First-principles data

Formula & Space group & System & Method & Remark & Result \\
\hline
Sc3Rh2In3 & P-62m & - & r2SCAN meta-GGA & - & states at the Fermi level 0.56 per eV per atom \\
Sr$_{2}$ScNbO$_{6}$ & No. 14 & (010)-oriented surface, d$_{slab}$ = 8.5 Å & HSE06 hybrid DFT & - & mean distance to the nearest neighbour 2.037 Å; distance between the film's outermost nuclei 7.670 Å; shortest distance between two atoms 1.827 Å \\
stannite Cu$_{2}$CdSiTe$_{4}$ & - & temperature: 300, mass of: Si, mass: 128.0 & Boltzmann equation in r2SCAN, with Si's mass set to 128 & - & mean lattice thermal conductivity at 300 K by the Boltzmann equation in r2SCAN, with one element's mass changed 4.90 W/(m K); lattice thermal conductivity in its best direction at 300 K by the Boltzmann equation in r2SCAN, with one element's mass changed 5.20 W/(m K); lattice thermal conductivity in its worst direction at 300 K by the Boltzmann equation in r2SCAN, with one element's mass changed 4.31 W/(m K); ratio of the best direction's lattice thermal conductivity to the worst's at 300 K by the Boltzmann equation in r2SCAN, with one element's mass changed 1.20; mean lattice thermal conductivity with one isotope of each element at 300 K by the Boltzmann equation in r2SCAN, with one element's mass changed 4.96 W/(m K); mean width of the phonons, as a share of their frequency, at 300 K by the Boltzmann equation in r2SCAN, with one element's mass changed 1.71 % \\
TaPd$_{5}$Zn & No. 123 & - & r2SCAN meta-GGA & metallic, and in good metals electrons carry most of the heat & bulk over shear modulus 2.26; longitudinal sound speed 4.80 km/s; transverse sound speed 2.53 km/s; mean sound speed 2.83 km/s; Debye temperature 337 K; minimum lattice thermal conductivity 0.88 W/(m K) \\
LaInSiGe & P3m1 & - & HSE06 hybrid DFT & - & formation energy -0.5 eV per atom \\
ordered Ba$_{0.5}$Sr$_{0.5}$Sn$_{3}$ & No. 187 & - & r2SCAN meta-GGA & - & quadrupole coupling size (Sr) 9.86 MHz; highest NQR line (Sr) 1.64 MHz \\
Ra$_{2}$GaGeN & No. 11 & - & r2SCAN+rVV10 & - & volume 29 Å³ per atom \\
MnCo$_{2}$Pd & No. 99 & at a pressure of 9 GPa & r2SCAN meta-GGA & - & lattice constant a 2.720 Å; lattice constant c 6.591 Å; density 9.510 g/cm³; mean distance to the nearest neighbour 2.453 Å; shortest distance from Co to its first shell of neighbours 2.339 Å; longest distance from Co to its first shell of neighbours 2.965 Å \\
C8H12CaN2O8 & P21/c & - & r2SCAN+rVV10 & - & mean Bader basin volume (Ca) 11.9 Å³; mean Bader basin volume (C) 6.2 Å³; mean Bader basin volume (O) 17.0 Å³; mean Bader basin volume (N) 10.7 Å³; mean Bader basin volume (H) 4.2 Å³ \\
K$_{2}$ZnTe$_{2}$ & No. 72 & - & r2SCAN and r2SCAN+rVV10 & - & electronic permittivity 4.54; ionic permittivity 3.39; refractive index 2.13; birefringence 0.220; reflectance below the gap 0.130; electronic polarisability 22.4 Å³ per formula unit \\
ordered TiTe$_{0.5}$Se$_{1.5}$ & No. 6 & - & HSE06 hybrid DFT & - & theoretical band gap 0.0 eV \\
SrCu2Ag3 & P6/mmm & - & r2SCAN meta-GGA & - & unscreened plasma energy of free electrons 6.26 eV; least unscreened plasma energy over polarisations 5.24 eV; plasmonic quality −ε1/ε2 at 633 nm 2.1; sunlight absorbed by an opaque piece 25 %; daylight through a 10 nm film 51 %; width of hyperbolic range 0.00 eV \\
Ca5Ni6Ge6 & Im-3m & - & r2SCAN meta-GGA & - & volume 18 Å³ per atom \\
Mg14InBi & P-6m2 & Ca substituting for Mg (next to 1 Bi, 1 In and 10 Mg), 1 in 42 & r2SCAN meta-GGA & - & substitution energy -0.3 eV \\
SrO(100) [Fm$\bar{3}$m]/Hf$_{2}$N$_{2}$S(01$\bar{1}$1) [P$\bar{3}$m1] interface & - & - & r2SCAN+rVV10 & - & work of separation 0.912 J/m²; shortest distance across 2.12 Å; interface dipole -2.17 eV \\
Ag$_{3}$AsSe$_{3}$ & No. 161 & - & r2SCAN shifted to the HSE06 gap & - & refractive index at long wavelengths 2.95; electronic permittivity 8.69; refractive index at 589 nm 3.47; birefringence at long wavelengths 0.273; birefringence at 589 nm 0.445; onset of direct absorption at 1 per μm 1.95 eV \\
VMo & No. 59 & (100)-oriented surface, d$_{slab}$ = 9.2 Å & vdW-DF3-opt1 & - & density of states within about 0.2 eV of the Fermi level 1.058 states/eV per atom \\
K$_{2}$NaAg$_{3}$(CN)$_{6}$ & No. 162 & - & r2SCAN meta-GGA & - & shear modulus 6.8 GPa; Young's modulus 18.3 GPa; Poisson ratio 0.34; density 2.71 g/cm³; hydrostatic bulk modulus 14.3 GPa; universal anisotropy index 3.2 \\
PtGa & No. 62 & - & r2SCAN meta-GGA & - & volume 17 Å³ per atom \\
PaIO$_{6}$ & No. 148 & - & r2SCAN meta-GGA & - & theoretical least direct gap 3.06 eV; theoretical band gap with spin-orbit coupling 2.82 eV \\
Na3O(NO2) & I4cm & - & HSE06 hybrid DFT & - & theoretical least direct gap 2.38 eV; theoretical band gap with spin-orbit coupling 2.38 eV \\
Ta$_{2}$Se on an O-terminated diamond(001) substrate & - & - & r2SCAN meta-GGA & - & interface energy -4.03 J/m² \\
alpha-TaO(PO$_{4}$) & - & temp. 300 K & r2SCAN meta-GGA & - & cubic forces at classical thermal displacements percent of harmonic 12; four phonon percent of heat carrying phonons scattering 12; tunnelling percent of conductivity 2 \\
zinc-blende ZnS & - & interstitial tin diffusion, +2 charge state & r2SCAN meta-GGA & In r2SCAN a form with the displaced host atom further from the guest, or the host further rearranged, lies up to 0.2 eV below the lowest compact form & migration barrier (in all three dimensions) 0.34 eV \\
AuAg$_{2}$ & No. 139 & neutral vacancy on the silver sublattice, 27-atom host supercell, Au-rich regime & r2SCAN+SOC & doubtful: it includes the strain energy of another functional's geometry & formation energy 0.6 eV \\
MnAl$_{2}$TiO$_{6}$ & No. 146 & - & r2SCAN+U & - & formation energy -3.1 eV per atom \\
K$_{3}$PmCl$_{6}$ & No. 14 & - & r2SCAN+rVV10 & - & electron density of states mass 17 m_e; effective density of conduction states at 300 K 1.7e+21 per cm³; distance to the next conduction band 0.00 eV; hole mass 17 m_e; hole density of states mass 20 m_e; effective density of valence states at 300 K 2.3e+21 per cm³ \\
Ba$_{3}$MgSi$_{2}$ & No. 72 & temp. 600 K & r2SCAN meta-GGA & - & lattice thermal conductivity 0.76 W/(m K); isotopically pure lattice thermal conductivity 0.76 W/(m K); lattice thermal conductivity in 100 nm grains 0.64 W/(m K); lattice thermal diffusivity 0.64 mm²/s; isochoric heat capacity 1.18 MJ/(m³ K); heat capacity weighted anharmonic linewidth percent of frequency 5.1 \\
Ca$_{2}$Pt$_{3}$AgZn$_{4}$ & No. 115 & - & r2SCAN meta-GGA & - & electrons per atom (filled shells, Pt 5d) 9.4; band centre from the Fermi level (filled shells, Pt 5d) -3.19 eV; electrons per atom (filled shells, Ag 4d) 9.8; band centre from the Fermi level (filled shells, Ag 4d) -5.32 eV; electrons per atom (filled shells, Zn 3d) 10; band centre from the Fermi level (filled shells, Zn 3d) -7.41 eV \\
MnN$_{2}$S$_{2}$ & No. 2 & - & HSE06 hybrid DFT & - & theoretical least direct gap 1.33 eV \\
KLiPO$_{3}$F·H$_{2}$O & No. 14 & holes & r2SCAN + spin-orbit coupling & The holes are so heavy that they may hop rather than move in bands, which the calculation assumes & highest power factor over relaxation time (300 K) 1.9 ×10¹⁰ W/(m K² s); highest power factor over relaxation time (600 K) 1.5 ×10¹⁰ W/(m K² s); highest power factor over relaxation time (900 K) 1.3 ×10¹⁰ W/(m K² s) \\
K3Hg4 & Immm & - & r2SCAN meta-GGA & - & resistivity times mean free path along worst axis 38.0 ×10⁻¹⁶ Ω m² \\